DFT results

| formula | symmetry | theory | remark | result |
|---|---|---|---|---|
| In4 N5 Sc1 | I-4m2, no. 119 | PET-OMat-S+D3(BJ) (machine-learned potential) | - | conventional cell volume 309.2 Å³; number of formula units Z 2 |
| Mn1 O7 Sb1 Y2 | C2/m, no. 12 | r²SCAN | - | conventional cell volume (44 atoms) 535.0 Å³; volume per atom 12.16 Å³ |
| W2TaNbC4 | Pmmm | HSE06 | - | conventional cell volume (8 atoms) 84.83 Å³ |
| BaCu3O4 | Pm-3n | r²SCAN | - | conventional cell volume (16 atoms) 200.9 Å³ |
| Se1 Sn4 Te3 | Pm-3m, no. 221 | PBE | - | conventional cell volume 253.3 Å³; number of formula units Z 1; volume per atom 31.66 Å³ |
| Ba4 Ce2 In2 O11 | Pm, no. 6 | r²SCANh | - | conventional cell volume (Z = 1) 321.9 Å³ |
| Mo1 P1 | Fm-3m, no. 225 | LDA | - | conventional cell volume (8 atoms) 115.8 Å³; volume per atom 14.48 Å³ |
| Co6 Lu1 Sc1 Ti4 | I4/mmm, no. 139 | MACE-MPA-0 (machine-learned potential) | - | conventional cell volume (24 atoms) 341.3 Å³ |
| ZnCrTiSe3S | P4/nmm | r²SCAN+rVV10 | - | conventional cell volume 277.2 Å³; number of atoms in the cell 14; volume per atom 19.80 Å³ |
| YCo2In | Pmma | r²SCAN | - | conventional cell volume (Z = 2) 145.3 Å³ |
| Mg1 Ni2 Sc1 | P4/mmm, no. 123 | r²SCAN | - | conventional cell volume 58.92 Å³; number of atoms in the cell 4 |
| Br6 Cd1 Cs1 Ga1 | P312, no. 149 | mBEEF | - | conventional cell volume (9 atoms) 345.1 Å³ |
| Ga1 Hf4 Pd1 | I422, no. 97 | r²SCAN | - | conventional cell volume 234.5 Å³; number of formula units Z 2 |
| Na2 O4 U1 | Cmmm, no. 65 | MACE-MPA-0 (machine-learned potential) | - | conventional cell volume (Z = 2) 229.9 Å³ |
| Au1 In1 Nb1 | P63/mmc, no. 194 | HSE06 | - | conventional cell volume 111.9 Å³; number of atoms in the cell 6 |
| Bi2 S1 Se1 Te1 | P21/m, no. 11 | vdW-DF2 | - | conventional cell volume 347.0 Å³; number of atoms in the cell 10; volume per atom 34.70 Å³ |
| VSn2Pt2S10 | P-3m1 | r²SCAN+D3(BJ) | - | conventional cell volume 302.3 Å³; number of atoms in the cell 15 |
| Al4 Mo1 Nb1 | F222, no. 22 | MACE-MPA-0 (machine-learned potential) | - | conventional cell volume (Z = 4) 384.2 Å³ |
| Ge1 Li2 Mg1 S2 Se2 | C2, no. 5 | LDA | - | conventional cell volume 339.4 Å³; number of atoms in the cell 16 |
| BaAu3Si2 | C2/m | r²SCAN | - | conventional cell volume (Z = 2) 269.9 Å³; volume per atom 22.49 Å³ |
| RhPdNi2Ge2 | P4mm | HSE06 | - | conventional cell volume 78.20 Å³; number of formula units Z 1 |
| Cr16 O23 | C2, no. 5 | r²SCAN+U | - | conventional cell volume 773.8 Å³; number of formula units Z 2; volume per atom 9.920 Å³ |
| Hg1 Mg2 S3 | Fdd2, no. 43 | LDA | - | conventional cell volume (Z = 16) 2175 Å³ |
| Mn1 Se2 Zn1 | R-3m, no. 166 | optPBE-vdW | not the ground state | conventional cell volume (hexagonal axes, Z = 3) 241.2 Å³ |
| C3 Ge1 Sn1 Ti3 | Pmmm, no. 47 | PBEsol | - | conventional cell volume (8 atoms) 100.0 Å³ |
| Ba1 Cr5 Fe3 | P-3m1, no. 164 | r²SCAN | - | conventional cell volume (Z = 2) 320.0 Å³ |
| Ba1 Bi1 O3 | P-1, no. 2 | PBEsol | - | conventional cell volume (10 atoms) 163.7 Å³ |
| V3 W1 | Cmcm, no. 63 | MS-B86bl | - | conventional cell volume (16 atoms) 222.9 Å³ |
| Co3 Ge2 Si1 Ti3 | P-6, no. 174 | PET-OMat-S (machine-learned potential) | - | conventional cell volume 121.7 Å³; number of atoms in the cell 9 |
| Mn2SeTe | P-4m2 | PBEsol | not the ground state | conventional cell volume 108.8 Å³; number of formula units Z 1 |
| Cs1 Cu2 I3 | Cmcm, no. 63 | SevenNet-0+D3(BJ) (machine-learned potential) | doubtful: it relaxed to a cell whose proportions differ from the given one's by over 8% | conventional cell volume 792.0 Å³; number of atoms in the cell 24; volume per atom 33.00 Å³ |
| Mg3Al | Fm-3m | AM05 | - | conventional cell volume (Z = 4) 330.4 Å³ |